strontium bismuth oxide (Sr<sub>3</sub>BiO<sub>5</sub>) (P2<sub>1</sub>/c, no. 14) | r2SCAN meta-GGA | formation enthalpy: -2.4 eV atom⁻¹
silver chromium selenide (AgCrSe<sub>2</sub>) (R3m, no. 160) | r2SCAN meta-GGA | formation enthalpy: -0.6 eV atom⁻¹
barium lanthanum nickel arsenide (Ba<sub>2</sub>La<sub>2</sub>NiAs<sub>4</sub>) (P2<sub>1</sub>/m, no. 11) | r2SCAN meta-GGA | formation enthalpy: -1.3 eV atom⁻¹
MnFeSn2 (Fm-3m) | DFT (PBEsol) | formation enthalpy: 0.3 eV atom⁻¹
V-Co-Ir compound V<sub>4</sub>CoIr<sub>3</sub> (I4/mmm, no. 139) | r2SCAN meta-GGA | formation enthalpy: -0.4 eV atom⁻¹
Ba<sub>2</sub>Sr<sub>3</sub>P<sub>3</sub>H (P6<sub>3</sub>cm, no. 185) | r2SCAN meta-GGA | formation enthalpy: -1.2 eV atom⁻¹
Rh-Sn compound RhSn<sub>2</sub> (I4/mcm, no. 140) | PET-OMat (a learned potential that was trained on PBE), at its own relaxed structure and not DFT's | formation enthalpy: -0.4 eV atom⁻¹
hafnium gold nitride (Hf<sub>11</sub>Au<sub>6</sub>N<sub>6</sub>) (Cmcm, no. 63) | r2SCAN meta-GGA | formation enthalpy: -1.3 eV atom⁻¹
IrCu2Al (F-43m) | DFT-LDA | formation enthalpy: -0.3 eV atom⁻¹
lithium mercury gallium telluride (LiHg<sub>2</sub>GaTe<sub>4</sub>) (I-4, no. 82) | r²SCAN+rVV10 | formation enthalpy: -0.4 eV atom⁻¹
RbPdO<sub>6</sub>Br (P312, no. 149) | SevenNet-0+D3(BJ) (machine-learned potential) | formation enthalpy: -0.3 eV atom⁻¹
titanium vanadium oxide (Ti<sub>2</sub>VO<sub>5</sub>) (P2<sub>1</sub>/m, no. 11) | r²SCAN+U | formation enthalpy: -3.0 eV atom⁻¹
niobium titanium carbide (Nb<sub>4</sub>TiC<sub>4</sub>) (I4/m, no. 87) | r2SCAN meta-GGA | formation enthalpy: -0.8 eV atom⁻¹
chalcopyrite-type ZnSnSb<sub>2</sub> | r²SCAN+D3 | formation enthalpy: -0.1 eV atom⁻¹
Eu2W3O12 (C2/c) | r²SCANh | formation enthalpy: -2.6 eV atom⁻¹
tolbachite (CuCl<sub>2</sub>) (C2/m, no. 12) | r2SCAN meta-GGA | formation enthalpy: -0.8 eV atom⁻¹ [expt.: formation enthalpy = -220 kJ/mol (298 K)]